DFT results

Q: What does r2SCAN meta-GGA give for a La–vacancy defect pair (La_Hf–Va_O) in ferroelectric orthorhombic hafnia?
A: The (2+/1+) double donor level above the valence band is -0.20 eV, the (1+/0) donor level above the valence band is 3.16 eV, the (0/1−) acceptor level above the valence band is 3.86 eV and the (1−/3−) transition level above the valence band is 4.56 eV.

Q: What does HSE06 hybrid DFT give for vanadium at the Dy position in Dy2OS2 (P21/c, #14) (4e Wyckoff site, (x, y, z) = (0.08, 0.14, 0.32)) (remark: 4f levels left out)?
A: The (1+/0) donor level above the valence band is 0.60 eV, the (1+/0) donor level below the conduction band is 2.94 eV, the (0/1−) acceptor level above the valence band is 1.96 eV and the (0/1−) acceptor level below the conduction band is 1.59 eV.

Task: estimate the DD-RSH-CAM result for a vacant Te site in hexagonal zinc telluride (P63mc, #186) (remark: further charges may be stable).
Answer: (2+/0) transition level above the valence band 1.04 eV, (2+/0) transition level below the conduction band 1.80 eV, (0/2−) transition level above the valence band 1.79 eV and (0/2−) transition level below the conduction band 1.05 eV

Q: What does PBE0 give for a N–Sr defect pair (N_O–Sr_La) in A-type lanthana (remark: N_O–Sr_La(+6) may not be converged; the host may rearrange around N_O–Sr_La(+4); N_O–Sr_La(+4) may not be converged)?
A: The (6+/4+) transition level above the valence band is 0.86 eV.

Q: What does HSE06 hybrid DFT give for Si at the N position in Al2(CN2)3 (R-3c, #167) (remark: further charges may be stable)?
A: The (3+/1+) transition level above the valence band is 2.34 eV, the (3+/1+) transition level below the conduction band is 1.84 eV, the (1+/0) donor level above the valence band is 2.60 eV, the (1+/0) donor level below the conduction band is 1.57 eV, the (0/1−) acceptor level above the valence band is 3.11 eV and the (0/1−) acceptor level below the conduction band is 1.07 eV.

Q: What does HSE06 hybrid DFT give for a vacant O site in AgHfO(AsO4) (C2/c, #15) (4e Wyckoff site, (x, y, z) = (0, 0.07, 0.25)) (remark: further charges may be stable; The perfect crystal gains by a distortion that a defect or a carrier set off in another calculation, so it is probably unstable at 0 K, and these numbers are for the undistorted form)?
A: The (2+/1+) double donor level above the valence band is 2.72 eV, the (2+/1+) double donor level below the conduction band is 0.99 eV, the (1+/0) donor level above the valence band is 2.82 eV and the (1+/0) donor level below the conduction band is 0.89 eV.

Q: What does r2SCAN+rVV10 with HSE06 band edges give for S on P's site in GeP2 (Pbam) (site 4g at 0.16 0.3 0)?
A: The (1+/1−) transition level above the valence band is 1.47 eV and the (1+/1−) transition level below the conduction band is 0.17 eV.

Task: estimate the r2SCAN with HSE06 band edges result for Ga on Ca's site in Ca2BiGaO6 (P21/c) (remark: further charges may be stable).
Answer: (1+/1−) transition level above the valence band 2.72 eV and (1+/1−) transition level below the conduction band 0.02 eV

Q: What does r2SCAN meta-GGA give for an Al–Ga defect pair (Al_Sn–Ga_Sn) in rutile stannic oxide (P42/mnm, #136) (remark: the host may rearrange around Al_Sn–Ga_Sn(+1); a lower state of Al_Sn–Ga_Sn(+1) may be missing)?
A: The (1+/1−) transition level above the valence band is -0.10 eV.

Task: estimate the r2SCAN with HSE06 band edges result for O vacancy in Ge(SO3)2 (P21/c) (site 4e at 0.28 0.17 0.97).
Answer: (2+/1+) double donor level above the valence band 1.15 eV, (2+/1+) double donor level below the conduction band 3.92 eV, (1+/0) donor level above the valence band 2.25 eV, (1+/0) donor level below the conduction band 2.82 eV, (0/1−) acceptor level above the valence band 4.01 eV and (0/1−) acceptor level below the conduction band 1.06 eV

Q: What does HSE06 hybrid DFT give for N in an interstitial position in a-Ta28.57O71.43 (at.%) (averaged over sites) (remark: this method failed its lab check; a learned potential made the glass)?
A: The (1+/3−) transition level above the valence band is 2.83 eV and the (1+/3−) transition level below the conduction band is 2.05 eV.

Task: estimate the r2SCAN meta-GGA result for Si on Ga's site next to interstitial H in wurtzite GaN (P63mc).
Answer: (2+/0) transition level above the valence band 1.71 eV